{"compound": "FeMnPo₂", "space_group": "Pccm", "method": "r2SCAN+rVV10", "formation energy [eV/atom]": -0.06}
{"compound": "Rb2Pa2PuTe6", "space_group": "C2/m", "method": "r2SCAN+rVV10", "formation energy [eV/atom]": -1.23}
{"compound": "Mo₂NbNi₃Ti₆", "space_group": "Cmmm", "method": "r2SCAN+rVV10", "formation energy [eV/atom]": -0.22}
{"compound": "Y0.75Sc0.25B2", "space_group": "P6/mmm", "system": "random alloy", "method": "DFT (r2SCAN)", "formation energy [eV/atom]": -0.67}
{"compound": "Ba₄O₃", "space_group": "R3̄m", "method": "DFT (r2SCAN)", "formation energy [eV/atom]": -2.32}
{"compound": "KNdS₄Si", "space_group": "P2₁", "method": "r2SCAN+rVV10", "formation energy [eV/atom]": -1.66}
{"compound": "ordered HfGa₀.₅Al₀.₅", "space_group": "Amm2", "method": "DFT (r2SCAN)", "formation energy [eV/atom]": -0.51}
{"compound": "O₁₂Pb₃W₂Zn₃", "space_group": "Ia3̄d", "method": "r2SCAN+U", "formation energy [eV/atom]": -1.84}
{"compound": "Nb₁₂RuSn₃", "space_group": "Pmmm", "method": "DFT (r2SCAN)", "formation energy [eV/atom]": -0.23}
{"compound": "CSiZr₃", "space_group": "Cmcm", "method": "DFT (r2SCAN)", "formation energy [eV/atom]": -0.88}
{"compound": "LaNi₂SbSn", "space_group": "P4/nmm", "method": "DFT (r2SCAN)", "formation energy [eV/atom]": -0.71}
{"compound": "Ga₂O₃Sn₂", "space_group": "P1̄", "method": "r2SCAN+rVV10", "formation energy [eV/atom]": -1.48}
{"compound": "AuNiZn₂", "space_group": "P4/mmm", "method": "DFT (r2SCAN)", "formation energy [eV/atom]": -0.21}
{"compound": "FrRb₂SbTe₄", "space_group": "I4̄2m", "method": "hybrid DFT (HSE06)", "formation energy [eV/atom]": -0.76}
{"compound": "CTa₂Zr", "space_group": "Cmmm", "method": "RPA@r2SCAN", "formation energy [eV/atom]": -0.48}
{"compound": "α-B₄CaO₇", "method": "hybrid DFT (HSE06)", "formation energy [eV/atom]": -2.72, "measured": "formation enthalpy -798.8 kcal/mol (single crystal, 298 K)"}
{"compound": "Cr₂HfIn", "space_group": "P4/mmm", "method": "PET-OMat-S (machine-learned potential)", "remark": "not the ground state", "formation energy [eV/atom]": 0.25}
{"compound": "Nb3VGa2C2", "space_group": "P3m1", "method": "optB88-vdW", "remark": "doubtful: it includes the strain energy of another functional's geometry", "formation energy [eV/atom]": -0.54}
{"compound": "LiNbIrGa", "space_group": "F-43m", "method": "hybrid DFT (HSE06)", "formation energy [eV/atom]": -0.76}
{"compound": "C8H8N2O2", "space_group": "P-1", "method": "r2SCAN+rVV10", "formation energy [eV/atom]": -0.30}
{"compound": "NTiZnZr₂", "space_group": "P4/mmm", "method": "DFT (r2SCAN)", "formation energy [eV/atom]": -0.95}
{"compound": "Mn₄NbTi₃", "space_group": "C2/m", "method": "PET-OMat-S (machine-learned potential)", "formation energy [eV/atom]": -0.26}
{"compound": "RhVO4", "space_group": "Cmmm", "method": "DFT (r2SCAN)", "formation energy [eV/atom]": -1.80}
{"compound": "Rh₂Sc₃Sn", "space_group": "P4/mmm", "method": "DFT (r2SCAN)", "formation energy [eV/atom]": -0.89}